DFT results

Q: What does r2SCAN give for Ni2GeSi (space group Pmn21)?
A: The energy above hull is 36 meV/atom, the cohesive energy is 4.82 eV/atom, the states at Fermi level is 0.27 per eV per atom, the unenhanced Sommerfeld coefficient is 2.52 mJ/(mol K²) and the density is 7.19 g/cm³.

Q: What does r2SCAN give for hexagonal RhZn5 (space group P-62m, #189)?
A: The energy above hull is 60 meV/atom, the cohesive energy is 2.36 eV/atom, the states at Fermi level is 0.35 per eV per atom, the unenhanced Sommerfeld coefficient is 4.92 mJ/(mol K²) and the density is 8.72 g/cm³.

Q: What does PBEsol+DMFT give for Ta3Mo (space group Immm)?
A: The electronic heat capacity coefficient γ is 8.888 mJ/(mol K²).

Task: estimate the PET-OMAD-S (machine-learned potential) result for trigonal CaBi2O6 (space group P-31m, #162).
Answer: lowest optical phonon at the zone centre (negative if imaginary) 72.45 cm⁻¹, mean linear thermal expansion coefficient at 300 K 7.030 10⁻⁶/K, mean Grüneisen parameter at 300 K 0.675, heat capacity at constant pressure at 300 K 182.34 J/(mol K) and entropy at 298.15 K 205.56 J/(mol K)

In the lab, Ti2GaN (P63/mmc) shows a density of 5.75 g/cm³ (hexagonal, calculated from lattice parameters).
Task: estimate the r2SCAN result for Ti2GaN MAX phase.
Answer: energy above hull 0.0 meV/atom, cohesive energy 5.57 eV/atom, states at Fermi level 0.41 per eV per atom, unenhanced Sommerfeld coefficient 3.84 mJ/(mol K²) and density 5.78 g/cm³

Q: What does r2SCAN+rVV10 give for S-As-Ag glass (31 at.% As and 11 at.% Ag, balance S) (remark: a learned potential made the glass)?
A: The vibrational entropy at 300 K is 4.26 k_B per atom and the zero-point energy is 35.3 meV/atom.

Task: estimate the r2SCAN result for monoclinic Ca2SnSbO6 (space group P21/m, #11).
Answer: energy above hull 112 meV/atom, cohesive energy 5.01 eV/atom, states at Fermi level 0.09 per eV per atom, unenhanced Sommerfeld coefficient 2.2 mJ/(mol K²), density 5.39 g/cm³ and formation energy with spin-orbit coupling -2.303 eV/atom

Task: estimate the r2SCAN result for orthorhombic Sc3Fe4Ge4 (space group Immm, #71).
Answer: energy above hull 27 meV/atom, cohesive energy 4.70 eV/atom, states at Fermi level 0.67 per eV per atom, unenhanced Sommerfeld coefficient 17.3 mJ/(mol K²) and density 6.16 g/cm³